Within r2SCAN meta-GGA, RbMoTeO$_6$ in P312, #149 is found to have a unit cell volume of 151.8 Å³ and a number of formula units Z of 1.

Within PET-OMAD-S (machine-learned potential), Ta$_5$Pd in P4/mmm, #123 is found to have a unit cell volume of 103.1 Å³ and a number of formula units Z of 1.

Nb$_2$CrCo in P4/mmm, #123 was studied in r2SCAN meta-GGA (remark: doubtful: a missing or small moment may come from starting with too little spin, or none), where its unit cell volume equals 57.40 Å³ and its number of formula units Z equals 1.

Mo$_4$GeC$_2$P in P$\bar{6}$m2, #187 was studied in r2SCAN meta-GGA, where its unit cell volume (8 atoms) equals 104.3 Å³ and its volume per atom equals 13.04 Å³.

Within r2SCAN meta-GGA, Ru$_2$CoCu$_5$ in P3m1, #156 is found to have a conventional cell volume of 97.72 Å³ and a number of atoms in the cell of 8.

Tm$_2$CdS$_4$ in Fd$\bar{3}$m, #227 was studied in vdW-DF3-opt2, where its conventional cell volume (56 atoms) equals 1360 Å³.

Within r2SCAN meta-GGA, BaAg$_5$ in F$\bar{4}$3m, #216 is found to have a volume of the unit cell of 526.8 Å³, a number of atoms in the cell of 24 and a volume per atom of 21.95 Å³.

Co$_5$Ga in C2/m, #12 was studied in r2SCAN meta-GGA, where its unit cell volume (12 atoms) equals 135.5 Å³.

Within rVV10, α-As$_2$Te$_3$ in C2/m, #12 is found to have a unit cell volume of 608.1 Å³ and a number of atoms in the cell of 20.

Within r2SCAN meta-GGA, VMn$_5$Si$_2$ in R$\bar{3}$m, #166 is found to have a unit cell volume (hexagonal axes, Z = 3) of 268.1 Å³.

NaAg$_2$TaSe$_4$ in I$\bar{4}$2m, #121 was studied in r2SCAN+rVV10, where its unit cell volume (16 atoms) equals 395.5 Å³.

Within r2SCAN+rVV10, CdMn2O4 in I41/amd is found to have a conventional cell volume (28 atoms) of 329.6 Å³.

Within DFT (PBE), Li$_2$TaNbO$_6$ in Pmm2, #25 is found to have a unit cell volume (10 atoms) of 126.9 Å³ and a volume per atom of 12.69 Å³.

Within r2SCAN meta-GGA, rhombohedral perovskite LaNiO$_3$ is found to have a cell volume (hexagonal axes) of 337.8 Å³ and a number of atoms in the cell of 30.

ScZrSn in P6$_3$/mmc, #194 was studied in r2SCAN meta-GGA, where its cell volume (6 atoms) equals 132.4 Å³.

Within DFT (PBEsol), Ti3InGaB4 in Pmn21 is found to have a volume of the unit cell (Z = 2) of 214.0 Å³.

CsCl-type AgLi in Pm$\bar{3}$m, #221 was studied in DFT (PBEsol), where its cell volume (2 atoms) equals 30.42 Å³.

Within DFT (PBEsol), Fe$_2$Pb in P$\bar{3}$m1, #164 is found to have a volume of the unit cell (6 atoms) of 90.41 Å³.

Within CAM-B3LYP, orthorhombic RbLi2Sb in Amm2 is found to have a volume of the unit cell of 245.9 Å³ and a number of atoms in the cell of 8.

Within r2SCAN meta-GGA, BaSrSb2O6 in Cm is found to have a cell volume (20 atoms) of 295.8 Å³.

Sc$_2$Ni$_3$Cu$_3$ in R32, #155 was studied in AM05, where its cell volume V (hexagonal axes, 24 atoms) equals 313.2 Å³ and its volume per atom equals 13.05 Å³.

rutile NbO2 in P42/mnm was studied in r2SCAN meta-GGA, where its unit cell volume (Z = 2) equals 70.63 Å³.

La$_{23}$GdCu$_7$AuO$_{48}$ in P1, #1 was studied in r2SCAN+U, where its volume of the conventional unit cell (80 atoms) equals 1191 Å³.

Within r2SCAN+rVV10, Ru$_2$P$_2$Se in P2$_1$/c, #14 is found to have a unit cell volume of 608.8 Å³, a number of formula units Z of 8 and a volume per atom of 15.22 Å³.